First-principles data

Within r2SCAN, YMn4Al8 in I4/mmm is found to have a volume of the unit cell of 402.2 Å³, a number of formula units Z of 2 and a volume per atom of 15.47 Å³. RbGaS2 in C2/c was studied in r2SCAN+rVV10, where its cell volume equals 1659 Å³, its number of atoms in the cell equals 64 and its volume per atom equals 25.92 Å³. Within MACE-MPA-0 (machine-learned potential), Ba2YCu3O8 in P4/mmm is found to have a volume of the unit cell (Z = 1) of 180.5 Å³. Within HSE06, CrWCu2Al2 in P4mm is found to have a cell volume V (6 atoms) of 79.97 Å³. PbTi2O5 in Pmmn was studied in HSE06, where its unit cell volume equals 227.2 Å³ and its number of atoms in the cell equals 16. Ti5NbC2N4 in Amm2 was studied in MACE-MPA-0 (machine-learned potential), where its conventional cell volume (Z = 2) equals 259.5 Å³. LiFeCl4 in I-4 was studied in r2SCAN, where its volume of the unit cell equals 321.9 Å³ and its number of atoms in the cell equals 12. Within r2SCANh, lithiowodginite (LiTa3O8) is found to have a cell volume V (48 atoms) of 546.2 Å³. Within PBEsol, HfZr2SiO8 in I-4 is found to have a volume of the unit cell (Z = 2) of 253.2 Å³. LaPt2Ge2 in I4/mmm was studied in PET-OMAD-S (machine-learned potential), where its unit-cell volume equals 190.7 Å³ and its number of formula units Z equals 2. Co3Ru6Ga7 in P4/mmm was studied in PBE, where its cell volume V equals 213.6 Å³ and its number of formula units Z equals 1. Cs2TlBr3 in C2/m was studied in r2SCAN+rVV10, where its unit cell volume (Z = 4) equals 1031 Å³.